DFT results

## tetragonal IrMo (space group P4/mmm)
SCAN+rVV10 results
volume of the unit cell: 28.67 Å³
number of atoms in the cell: 2
volume per atom: 14.34 Å³

## tetragonal Ag₂CdSiTe₄ (space group I4̄2m)
r2SCAN results
volume of the unit cell: 504.7 Å³
number of atoms in the cell: 16

## Hf5ScRu4Ga2 (space group I4/mmm)
PET-OMat-S (machine-learned potential) results
volume of the unit cell (24 atoms): 419.5 Å³

## monoclinic GeO₆Si₂ (space group C2)
rigid-ion Morse (force field) results
volume of the unit cell: 247.4 Å³
number of atoms in the cell: 18

## rhombohedral calcium metastannate (space group R3̄)
PET-OMAD-S (machine-learned potential) results
volume of the unit cell (hexagonal axes, 30 atoms): 399.4 Å³

## rhombohedral sodium metatantalate (space group R3c)
PBEsol results
volume of the unit cell (hexagonal axes): 356.6 Å³
number of atoms in the cell: 30

## monoclinic Ge₂O₆Sn (space group C2/c)
PBEsol results
volume of the unit cell: 484.5 Å³
number of formula units Z: 4
volume per atom: 13.46 Å³

## PbCdSnS3 (space group P3m1)
vdW-DF3-opt1 results
volume of the unit cell: 139.3 Å³
number of formula units Z: 1
volume per atom: 23.21 Å³